Simulation summary

## LiNiNp₂S₅ (Cmc2₁)
DFT-r2SCAN results
size of the spin moment per nickel atom with spin-orbit interaction included: 1.21 μB
size of the spin moment per neptunium atom with spin-orbit interaction included: 3.25 μB
size of the spin moment per sulfur atom with spin-orbit interaction included: 0.13 μB
net spin magnetisation including spin-orbit coupling: 4.93 μB per formula unit

## F₈LiPbW (I4̄)
r2SCAN+U results
size of the spin moment per tungsten atom with spin-orbit interaction included: 0.50 μB
net spin magnetisation including spin-orbit coupling: 0.99 μB per formula unit

## Al₂Ba₃O₈U (P3̄m1)
r2SCAN+U results
size of the spin moment per uranium atom with spin-orbit interaction included: 1.58 μB
net spin magnetisation including spin-orbit coupling: 1.92 μB per formula unit

## Ni₃PtV₂ (Pmm2)
DFT-r2SCAN results
size of the spin moment per vanadium atom with spin-orbit interaction included: 0.31 μB

## YCoSn (Pnma)
DFT-r2SCAN results
size of the spin moment per cobalt atom with spin-orbit interaction included: 1.63 μB

## Cs₂KO₅Pu (Immm)
r2SCAN+U results
size of the spin moment per plutonium atom with spin-orbit interaction included: 1.08 μB

## Cs₄Np₃S₈V (R3̄m)
r2SCAN+rVV10 results
size of the spin moment per neptunium atom with spin-orbit interaction included: 3.30 μB
size of the spin moment per vanadium atom with spin-orbit interaction included: 2.48 μB
net spin magnetisation including spin-orbit coupling: 13.60 μB per formula unit

## Pd₂Pt₄V (C2/m)
DFT-r2SCAN results
size of the spin moment per vanadium atom with spin-orbit interaction included: 1.31 μB
net spin magnetisation including spin-orbit coupling: 1.08 μB per formula unit

## Tl3Ce2MnS6 (C2/m)
r2SCAN+rVV10 results
size of the spin moment per cerium atom with spin-orbit interaction included: 0.56 μB
size of the spin moment per manganese atom with spin-orbit interaction included: 4.39 μB

## HfNbZn₄ (F4̄3m)
DFT-r2SCAN results
size of the spin moment per hafnium atom with spin-orbit interaction included: 0.27 μB
size of the spin moment per niobium atom with spin-orbit interaction included: 0.84 μB

## CdO₈Pu₂ (C2/m)
DFT-r2SCAN results
size of the spin moment per plutonium atom with spin-orbit interaction included: 0.88 μB

## Cl₄CrTl₂ (I4/mmm)
r2SCAN+U+rVV10 results
size of the spin moment per chromium atom with spin-orbit interaction included: 3.49 μB
net spin magnetisation including spin-orbit coupling: 4.00 μB per formula unit

## Hf4FePd (P4/mcc)
DFT-r2SCAN results
size of the spin moment per iron atom with spin-orbit interaction included: 1.10 μB

## F₆UZn (C2/m)
r2SCAN+U results
size of the spin moment per uranium atom with spin-orbit interaction included: 1.57 μB
net spin magnetisation including spin-orbit coupling: 1.90 μB per formula unit

## Ba2MnHfTe5 (Cmc21)
r2SCAN+rVV10 results
size of the spin moment per manganese atom with spin-orbit interaction included: 4.23 μB

## Fr₂I₆Pu (Fm3̄m)
r2SCAN+U results
size of the spin moment per plutonium atom with spin-orbit interaction included: 4.13 μB